First-principles data

Task: estimate the WC result for rock-salt strontia [Fm-3m, No. 225].
Answer: unit cell volume 134.2 Å³, number of atoms in the cell 8 and volume per atom 16.78 Å³

Task: estimate the PET-MAD-S 1.6 (machine-learned potential) result for PbAlO3 [P-31m, No. 162].
Answer: unit cell volume (Z = 2) 150.2 Å³ and volume per atom 15.02 Å³